Hg5Se4Te (#119) / Stillinger-Weber (force field) / volume of the conventional unit cell (20 atoms) 584.0 Å³
Ti3Ir2CuGa2Al (#38) / SOGGA11 / volume of the conventional unit cell (18 atoms) 277.7 Å³ / volume per atom 15.43 Å³
sodium lanthanum titanate (#63) / DFT (r2SCAN) / volume of the conventional unit cell 488.0 Å³ / number of atoms in the cell 40 / volume per atom 12.20 Å³
scandium bismuth selenide (Sc4BiSe3) (#47) / DFT (PBEsol) / volume of the conventional unit cell (Z = 1) 170.9 Å³ / volume per atom 21.37 Å³
LiH (Fm-3m) / PET-OMAD-S (machine-learned potential) / volume of the conventional unit cell 62.40 Å³ / number of atoms in the cell 8
iron vanadate (#109) / r2SCAN+U / volume of the conventional unit cell 241.7 Å³ / number of atoms in the cell 24 / volume per atom 10.07 Å³
intermetallic Ti2NbAl5 (#47) / HSE12s / volume of the conventional unit cell 127.1 Å³ / number of atoms in the cell 8 / volume per atom 15.88 Å³
Na2LiN3C3O3 (Cm) / MACE-MPA-0 (machine-learned potential) / volume of the conventional unit cell 342.4 Å³ / number of formula units Z 2
Sn2TeSe (#123) / DFT (PBEsol) / volume of the conventional unit cell 120.2 Å³ / number of atoms in the cell 4 / volume per atom 30.06 Å³
HfSi3O8 (#10) / PET-OMat-S (machine-learned potential) / volume of the conventional unit cell 109.7 Å³ / number of formula units Z 1
intermetallic LiNbRuPb (#216) / hybrid DFT (HSE06) / volume of the conventional unit cell (16 atoms) 256.1 Å³ / volume per atom 16.01 Å³
Ba2Fe(HP2O7)(P2O7) (P1) / r2SCAN+U / volume of the conventional unit cell 282.7 Å³ / number of atoms in the cell 22
Ba2CaIrO6 (Fm-3m) / DFT (r2SCAN) / volume of the conventional unit cell (40 atoms) 586.4 Å³ / volume per atom 14.66 Å³
BaI3Br (P21) / r2SCAN+rVV10 / volume of the conventional unit cell 425.7 Å³ / number of atoms in the cell 10 / volume per atom 42.57 Å³
Al2Se5 (C2/m) / HSE06+D3(BJ) / volume of the conventional unit cell 325.9 Å³ / number of formula units Z 2 / volume per atom 23.28 Å³
barium iridium oxide (Ba7Ir2O13) (#2) / DFT (r2SCAN) / volume of the conventional unit cell (Z = 2) 779.7 Å³ / volume per atom 17.72 Å³